DFT results

| Crystal | Space group | Functional | Remark | Result |
|---|---|---|---|---|
| Cr4MnAl | P4/mmm | r²SCAN | - | elastic constant (C11) 219 GPa; elastic constant (C12) 32.9 GPa; elastic constant (C13) 42.7 GPa; elastic constant (C33) 104 GPa; elastic constant (C44) 120 GPa; elastic constant (C66) 116 GPa |
| TlSmGeBr6 | P312 | r²SCAN+rVV10 shifted to the HSE06 gap | 4f levels left out | onset of direct absorption at 1 per μm 4.19 eV; calculated onset above band gap 0.32 eV; onset of direct absorption at 10 per μm 4.20 eV; direct absorption at 589 nm 0.00 per μm; efficiency of an ideal solar cell 0.5 μm thick by direct absorption 0.0 % |